Q: What does r2SCAN meta-GGA give for HfAs$_{8}$O$_{18}$ [C2/c]?
A: The calculated band gap is 4.11 eV.

Q: What does GGA-PBEsol give for the potassium indium bismuth chloride K$_{2}$InBiCl$_{6}$ [R3] (under +2.25% shear between [11-20] and [0001])?
A: The calculated band gap is 2.06 eV.

Q: What does HSE06 hybrid DFT give for the rubidium potassium holmium fluoride Rb$_{2}$KHoF$_{6}$ [P2$_{1}$/c] (remark: 4f levels left out)?
A: The calculated band gap is 8.62 eV.

Q: What does HSE06 hybrid DFT give for the scandium selenide Sc$_{2}$Se [C2/m]?
A: The calculated band gap is 0.00 eV.

Q: What does r2SCAN meta-GGA give for CuV$_{2}$Se$_{2}$S$_{2}$ [F-43m]?
A: The calculated band gap is 0.00 eV.

Task: estimate the r2SCAN meta-GGA result for NiSbAs [Pmn2$_{1}$].
Answer: calculated band gap 0.00 eV

Q: What does HSE06 hybrid DFT give for CeCd(PO$_{4}$)$_{2}$ [I-4m2]?
A: The calculated band gap is 3.07 eV.

Q: What does HSE06 hybrid DFT give for the (100) surface of La-Pt-Pd-Ga compound LaPtPdGa$_{2}$ [P4/nmm] (8.6-Å-thick slab)?
A: The calculated band gap is 0.00 eV.

Task: estimate the HSE06 hybrid DFT result for MoSe$_{3}$ (molybdenum triselenide) [P6$_{3}$22] (remark: doubtful: the cell's symmetry or starting geometry may have kept it from a lower structure).
Answer: calculated band gap 0.00 eV

Task: estimate the HSE12 result for the (101) surface of RbCaCl$_{3}$ (rubidium calcium chloride) [P4/mbm] (6.5-Å-thick slab).
Answer: calculated band gap 5.97 eV

Task: estimate the r²SCAN-L result for the yttrium silver germanide Y$_{2}$AgGe [Amm2].
Answer: calculated band gap 0.00 eV

Q: What does HSE06 hybrid DFT give for BeZnGe$_{2}$As$_{4}$ [I-42m]?
A: The calculated band gap is 0.49 eV.